Simulation summary

Compound, Theory, Remark, Result
cubic V3Sn(111)/cubic CeO2(111), r²SCAN+rVV10, this method failed a lab check: work of separation, work of interfacial separation 3.38 J/m2
C2/c Y2SiO5(10-1) on F-43m ZnTe(110), r²SCAN+rVV10, -, work of interfacial separation 0.74 J/m2; minimum atom–atom distance between film and substrate 1.95 Å; dipole-induced potential shift at the interface -0.60 eV
B27-TiB(001)/cubic SrTiO3(100), r²SCAN+rVV10, this method failed a lab check: work of separation, work of interfacial separation 2.83 J/m2
Fm-3m ErAs(100) on Pm-3m RuAl(110), r²SCAN+rVV10, -, work of interfacial separation 2.44 J/m2; minimum atom–atom distance between film and substrate 2.55 Å; contact potential -0.75 eV
hexagonal MoS2(0001)/orthorhombic SrBi2Ta2O9(110), r²SCAN+rVV10, -, work of interfacial separation 0.325 J/m2; minimum atom–atom distance between film and substrate 2.79 Å; dipole-induced potential shift at the interface -0.144 eV
Pmc21 AlGaN2(010) [wurtzite (10-10)] on P63/mmc MoTe2(0001), r²SCAN+rVV10, -, work of interfacial separation 0.48 J/m2; minimum atom–atom distance between film and substrate 3.35 Å; dipole-induced potential shift at the interface 0.19 eV
orthorhombic Co2Si(100)/rutile IrO2(110), r²SCAN+rVV10, -, work of interfacial separation 3.55 J/m2; minimum atom–atom distance between film and substrate 1.77 Å; contact potential -1.98 eV
trigonal HfS2(0001)/hexagonal MoS2(0001), r²SCAN+rVV10, -, work of interfacial separation 0.28 J/m2; minimum atom–atom distance between film and substrate 3.44 Å; dipole-induced potential shift at the interface 0.02 eV
R-3m Bi(01-12) on P42/mnm CoF2(100), r²SCAN+rVV10, this method failed a lab check: work of separation, work of interfacial separation 0.31 J/m2
"P6/mmm LaGa2(0001) on P21/c MoO2(010), fit 2", r²SCAN+rVV10, -, work of interfacial separation 2.71 J/m2; minimum atom–atom distance between film and substrate 2.18 Å; contact potential -2.72 eV
Fm-3m CrN(100) on P-4m2 InGaP2(100) [zincblende (110)], r²SCAN+rVV10, -, work of interfacial separation 0.91 J/m2; minimum atom–atom distance between film and substrate 2.44 Å; dipole-induced potential shift at the interface -0.77 eV
monoclinic Y2S3(10-1)/cubic Si(100), r²SCAN+rVV10, -, work of interfacial separation 1.11 J/m2; minimum atom–atom distance between film and substrate 2.20 Å
tetragonal SrNb4O6(001)/antiperovskite Ti3InN(100), r²SCAN+rVV10, -, work of interfacial separation 3.37 J/m2; minimum atom–atom distance between film and substrate 2.00 Å; contact potential -0.60 eV
cubic Si(111)/orthorhombic Cd2GeAs4(100), r²SCAN+rVV10, -, work of interfacial separation 1.77 J/m2; minimum atom–atom distance between film and substrate 2.37 Å; dipole-induced potential shift at the interface -0.0185 eV
hexagonal Hf2S(0001)/cubic YB12(111), r²SCAN+rVV10, -, work of interfacial separation 6.20 J/m2; minimum atom–atom distance between film and substrate 2.19 Å; contact potential -1.25 eV
I41/amd TiO2(101) on Cmc21 Zn2PN3(100), r²SCAN+rVV10, -, work of interfacial separation 0.818 J/m2; minimum atom–atom distance between film and substrate 2.00 Å; dipole-induced potential shift at the interface 0.104 eV
tetragonal TiAlN2(001) [rock salt (100)]/hexagonal Zr(10-11), r²SCAN+rVV10, -, work of interfacial separation 3.22 J/m2; minimum atom–atom distance between film and substrate 2.39 Å; contact potential -2.21 eV
Fm-3m MgO(100) on P63/mmc CuAlO2(10-10), r²SCAN+rVV10, -, work of interfacial separation 0.75 J/m2; minimum atom–atom distance between film and substrate 2.19 Å; dipole-induced potential shift at the interface -0.20 eV
Fm-3m Pd(100) on Pmc21 AlInN2(010) [wurtzite (10-10)], r²SCAN+rVV10, this method failed a lab check: work of separation, work of interfacial separation 2.99 J/m2
P63/mmc WSe2(0001) on P63/mmc SrAgP(0001), r²SCAN+rVV10, -, work of interfacial separation 0.613 J/m2; minimum atom–atom distance between film and substrate 3.08 Å; dipole-induced potential shift at the interface 2.18 eV
P-3m1 MgBr2(0001) on F-43m AlAs(110), r²SCAN+rVV10, -, work of interfacial separation 0.172 J/m2; minimum atom–atom distance between film and substrate 3.73 Å; dipole-induced potential shift at the interface -0.0832 eV
orthorhombic P(010)/triclinic Ca2V2O7(001), r²SCAN+rVV10, -, work of interfacial separation 0.375 J/m2; minimum atom–atom distance between film and substrate 2.62 Å; dipole-induced potential shift at the interface 0.163 eV
L12 CuAu3(110)/cubic Na2S(111), r²SCAN+rVV10, this method failed a lab check: work of separation, work of interfacial separation 1.16 J/m2
proustite Ag3AsS3(11-20)/trigonal CaCd2P2(10-11), r²SCAN+rVV10, -, work of interfacial separation 0.89 J/m2; minimum atom–atom distance between film and substrate 2.42 Å; dipole-induced potential shift at the interface 0.86 eV